Calculations on the (0001) surface of Ni3Sb3Te (P3m1) with learned potential, on a structure that it relaxed and DFT didn't yield a C adsorption energy from a machine-learned potential (structure relaxed with the same potential) of 3.98 eV, an E_ads(CH3) from MLIP relaxation of 0.61 eV and a carbon adsorption energy minus CH3 adsorption energy, relaxed and evaluated with a machine-learning interatomic potential of 3.37 eV.